First-principles data

C<sub>15</sub>H<sub>14</sub>N<sub>2</sub>O [P2<sub>1</sub>]; r2SCAN+rVV10; formation energy relative to the convex hull: 152 meV/atom; cohesion energy: 5.13 eV per atom; crystal density: 1.35 g/cm3